Computed values

r2SCAN meta-GGA gives Sc3Fe (space group Immm) an energy above the hull (EAH) of 123 meV atom⁻¹, a cohesive energy of the solid of 4.13 eV per atom, a density of states at the Fermi level of 0.81 per eV per atom, a bare Sommerfeld coefficient of 7.64 mJ/(mol K²) and a crystal density of 3.86 g/cm3.

r2SCAN meta-GGA gives ordered CoGe0.5Si0.5 (space group P21, no. 4) an energy above the hull (EAH) of 70 meV atom⁻¹, a cohesive energy of the solid of 4.72 eV per atom, a density of states at the Fermi level of 0.19 per eV per atom, a bare Sommerfeld coefficient of 0.88 mJ/(mol K²) and a crystal density of 8.06 g/cm3.

r2SCAN meta-GGA predicts that Ge4 Sr3 (space group Immm, no. 71) has an energy above the hull (EAH) of 43 meV atom⁻¹, a cohesive energy of the solid of 3.60 eV per atom, a density of states at the Fermi level of 0.40 per eV per atom, a bare Sommerfeld coefficient of 6.65 mJ/(mol K²) and a crystal density of 4.80 g/cm3.

r2SCAN meta-GGA gives Cu2 Fe1 Ni9 (space group P4/mmm, no. 123) an energy above the hull (EAH) of 36 meV atom⁻¹, a cohesive energy of the solid of 4.54 eV per atom, a density of states at the Fermi level of 0.70 per eV per atom, a bare Sommerfeld coefficient of 19.9 mJ/(mol K²) and a crystal density of 9.16 g/cm3.

r2SCAN meta-GGA gives Cu6 Ga5 Zr3 (space group Immm, no. 71) an energy above the hull (EAH) of 8 meV atom⁻¹, a cohesive energy of the solid of 4.30 eV per atom, a density of states at the Fermi level of 0.37 per eV per atom, a bare Sommerfeld coefficient of 12.3 mJ/(mol K²) and a crystal density of 7.93 g/cm3.

r2SCAN meta-GGA gives Eu1 Li1 Lu1 S3 (space group C2/m, no. 12) an energy above the hull (EAH) of 11 meV atom⁻¹, a cohesive energy of the solid of 5.03 eV per atom, a density of states at the Fermi level of 0.23 per eV per atom, a bare Sommerfeld coefficient of 3.18 mJ/(mol K²) and a crystal density of 5.63 g/cm3.

r2SCAN meta-GGA predicts that SrAu2Al (space group Pnma) has an energy above the hull (EAH) of 45 meV atom⁻¹, a cohesive energy of the solid of 3.77 eV per atom, a density of states at the Fermi level of 0.28 per eV per atom, a bare Sommerfeld coefficient of 2.68 mJ/(mol K²), a crystal density of 9.48 g/cm3 and a spin-orbit-corrected formation energy per atom of -0.724 eV per atom.

r2SCAN+rVV10 gives Ba2 In1 Pt1 (space group Cm, no. 8) an energy above the hull (EAH) of 106 meV atom⁻¹, a cohesive energy of the solid of 3.92 eV per atom, a density of states at the Fermi level of 0.85 per eV per atom, a bare Sommerfeld coefficient of 8.00 mJ/(mol K²), a crystal density of 5.96 g/cm3 and a spin-orbit-corrected formation energy per atom of -0.598 eV per atom.

r2SCAN meta-GGA gives Rh3 Ta1 Ti2 (space group P4/mmm, no. 123) an energy above the hull (EAH) of 41 meV atom⁻¹, a cohesive energy of the solid of 6.30 eV per atom, a density of states at the Fermi level of 1.01 per eV per atom, a bare Sommerfeld coefficient of 14.28 mJ/(mol K²), a crystal density of 10.81 g/cm3 and a spin-orbit-corrected formation energy per atom of -0.694 eV per atom.

r2SCAN meta-GGA gives LiTa2Ru3 (space group P4/mmm) an energy above the hull (EAH) of 0.0 meV atom⁻¹, a cohesive energy of the solid of 6.42 eV per atom, a density of states at the Fermi level of 0.26 per eV per atom, a bare Sommerfeld coefficient of 3.66 mJ/(mol K²), a crystal density of 12.68 g/cm3 and a spin-orbit-corrected formation energy per atom of -0.359 eV per atom.

r2SCAN meta-GGA predicts that Ni6PdPt12 (space group R-3) has an energy above the hull (EAH) of 44 meV atom⁻¹, a cohesive energy of the solid of 5.35 eV per atom, a density of states at the Fermi level of 1.10 per eV per atom, a bare Sommerfeld coefficient of 49.4 mJ/(mol K²), a crystal density of 17.42 g/cm3 and a spin-orbit-corrected formation energy per atom of -0.073 eV per atom.

r2SCAN meta-GGA predicts that Ge1 La1 Zn2 (space group P4/mmm, no. 123) has an energy above the hull (EAH) of 334 meV atom⁻¹, a cohesive energy of the solid of 2.99 eV per atom, a density of states at the Fermi level of 0.39 per eV per atom, a bare Sommerfeld coefficient of 3.72 mJ/(mol K²) and a crystal density of 6.55 g/cm3.